Within r²SCAN+rVV10, KScCl4 [Cmcm] is found to have a cell volume of 662.9 Å³, a number of formula units Z of 4 and a volume per atom of 27.62 Å³.
ordered Mg0.5Cd0.5Cu2P2 [C2/m] was studied in MACE-MPA-0 (machine-learned potential), where its unit cell volume equals 329.3 Å³ and its number of atoms in the cell equals 20.